First-principles data

Task: estimate the r2SCAN+rVV10 result for Hg2I2Sn [No. 65].
Answer: unscreened plasma energy of free electrons 1.66 eV, least unscreened plasma energy over polarisations 0.58 eV, lowest plasmon 7.74 eV, sunlight absorbed by an opaque piece 56 % and width of hyperbolic range 1.28 eV

Task: estimate the HSE06 + spin-orbit coupling result for CdTe/Hg0.4375Cd0.5625S0.375Te0.625 on CdTe(001).
Answer: electron barrier from the first layer into the second -0.747 eV, hole barrier from the first layer into the second -0.109 eV, computed first layer's gap 1.266 eV and computed second layer's gap 0.411 eV